Simulation summary

[DFT-r2SCAN] orthorhombic AlZnCuNb in #47: reflectance (450 nm) = 42 %, reflectance (550 nm) = 41 %, reflectance (633 nm) = 39 %, reflectance (650 nm) = 39 %
[DFT-r2SCAN] orthorhombic Zn5Au4Sr2 in #69: reflectance (450 nm) = 59 %, reflectance (550 nm) = 60 %, reflectance (633 nm) = 64 %, reflectance (650 nm) = 65 %
[DFT-r2SCAN] tetragonal Ag2YBa in #123: reflectance (450 nm) = 45 %, reflectance (550 nm) = 38 %, reflectance (633 nm) = 30 %, reflectance (650 nm) = 30 %
[DFT-r2SCAN] Nd2Rh2In in P4/mbm: reflectance (450 nm) = 53 %, reflectance (550 nm) = 58 %, reflectance (633 nm) = 59 %, reflectance (650 nm) = 60 %
[DFT-r2SCAN] hexagonal Ag6Y2La in #191: reflectance (450 nm) = 48 %, reflectance (550 nm) = 64 %, reflectance (633 nm) = 72 %, reflectance (650 nm) = 74 %
[DFT-r2SCAN] rhombohedral Au17Sr2 in #166: reflectance (450 nm) = 45 %, reflectance (550 nm) = 57 %, reflectance (633 nm) = 74 %, reflectance (650 nm) = 75 %
[DFT-r2SCAN] cubic TaMn2Si in #225: reflectance (450 nm) = 57 %, reflectance (550 nm) = 55 %, reflectance (633 nm) = 51 %, reflectance (650 nm) = 51 %
[DFT-r2SCAN] hexagonal In3Mn2Hf3 in #189: reflectance (450 nm) = 49 %, reflectance (550 nm) = 49 %, reflectance (633 nm) = 55 %, reflectance (650 nm) = 57 %